Simulation summary

ZrTaNi2Au2Al2 in P3m1 was studied in MS-PBEl, where its unit cell volume equals 127.0 Å³ and its number of atoms in the cell equals 8.
thallium in Im-3m was studied in PET-OMat-S (machine-learned potential), where its unit cell volume (2 atoms) equals 62.79 Å³.